{"formula": "La2CuO4", "sg": "Cmce", "xc": "r2SCAN", "field gradient Vzz (La) [×10²¹ V/m²]": -18.5, "field gradient's asymmetry (La)": 0.01, "quadrupole coupling size (La) [MHz]": 92.4, "highest NQR line (La) [MHz]": 19.8, "field gradient Vzz (Cu) [×10²¹ V/m²]": -9.45, "field gradient's asymmetry (Cu)": 0.09}
{"formula": "CsTlGeTe5", "sg": "I4/mcm, tetragonal", "xc": "r²SCAN+rVV10", "field gradient Vzz (Ge) [×10²¹ V/m²]": -1.35, "field gradient's asymmetry (Ge)": 0.00, "quadrupole coupling size (Ge) [MHz]": 6.38, "highest NQR line (Ge) [MHz]": 1.06}
{"formula": "NbV2Mo", "sg": "P4/mmm, tetragonal", "xc": "r2SCAN", "field gradient Vzz (Nb) [×10²¹ V/m²]": -2.26, "field gradient's asymmetry (Nb)": 0.00, "quadrupole coupling size (Nb) [MHz]": 17.5, "highest NQR line (Nb) [MHz]": 2.91, "field gradient Vzz (V) [×10²¹ V/m²]": 0.49, "field gradient's asymmetry (V)": 0.00}
{"formula": "Y4RhCu3", "sg": "Pmm2, orthorhombic", "xc": "r2SCAN", "field gradient Vzz (Rh) [×10²¹ V/m²]": -5.90, "field gradient's asymmetry (Rh)": 0.24}
{"formula": "VCoPt3", "sg": "C2/c, monoclinic", "xc": "r2SCAN", "field gradient Vzz (V) [×10²¹ V/m²]": 1.31, "quadrupole coupling size (V) [MHz]": 1.64, "highest NQR line (V) [MHz]": 0.351, "field gradient Vzz (Co) [×10²¹ V/m²]": -4.52, "field gradient's asymmetry (Co)": 0.81}
{"formula": "CrVO4", "sg": "Imma, orthorhombic", "xc": "r²SCAN+U", "field gradient Vzz (Cr) [×10²¹ V/m²]": 2.91, "field gradient's asymmetry (Cr)": 0.54, "quadrupole coupling size (Cr) [MHz]": 10.5, "highest NQR line (Cr) [MHz]": 5.52, "field gradient Vzz (V) [×10²¹ V/m²]": -8.88, "field gradient's asymmetry (V)": 0.32}
{"formula": "Ca2La2Y", "sg": "P-3m1, trigonal", "xc": "r2SCAN", "field gradient Vzz (Ca) [×10²¹ V/m²]": -0.45, "field gradient's asymmetry (Ca)": 0.00, "quadrupole coupling size (Ca) [MHz]": 0.441, "highest NQR line (Ca) [MHz]": 0.095, "field gradient Vzz (La) [×10²¹ V/m²]": -1.61, "field gradient's asymmetry (La)": 0.00}
{"formula": "AlSb", "sg": "P42/mnm, tetragonal", "xc": "r²SCAN+rVV10", "field gradient Vzz (Al) [×10²¹ V/m²]": 0.58, "field gradient's asymmetry (Al)": 0.25, "quadrupole coupling size (Al) [MHz]": 2.04, "highest NQR line (Al) [MHz]": 0.606, "field gradient Vzz (Sb) [×10²¹ V/m²]": 0.91, "field gradient's asymmetry (Sb)": 0.10}
{"formula": "SrFeSi", "sg": "P4/nmm, tetragonal", "xc": "r²SCAN+rVV10", "field gradient Vzz (Sr) [×10²¹ V/m²]": -2.40, "field gradient's asymmetry (Sr)": 0.02, "quadrupole coupling size (Sr) [MHz]": 17.7, "highest NQR line (Sr) [MHz]": 2.95, "field gradient Vzz (Fe) [×10²¹ V/m²]": 1.86, "field gradient's asymmetry (Fe)": 0.64}
{"formula": "Ca2Mo3O8", "sg": "P63mc", "xc": "r²SCAN+U", "field gradient Vzz (Mo) [×10²¹ V/m²]": -7.63, "field gradient's asymmetry (Mo)": 0.92, "quadrupole coupling size (Mo) [MHz]": 4.06, "highest NQR line (Mo) [MHz]": 1.09}
{"formula": "La3RuAu", "sg": "Pnma, orthorhombic", "xc": "r2SCAN", "field gradient Vzz (Ru) [×10²¹ V/m²]": -8.66, "field gradient's asymmetry (Ru)": 0.69, "quadrupole coupling size (Ru) [MHz]": 96.3, "highest NQR line (Ru) [MHz]": 26.8}
{"formula": "ScHf2Sn", "sg": "Cmcm, orthorhombic", "xc": "r2SCAN", "field gradient Vzz (Sc) [×10²¹ V/m²]": -2.32, "field gradient's asymmetry (Sc)": 0.01, "quadrupole coupling size (Sc) [MHz]": 12.3, "highest NQR line (Sc) [MHz]": 2.64, "field gradient Vzz (Sn) [×10²¹ V/m²]": -2.94, "field gradient's asymmetry (Sn)": 0.35}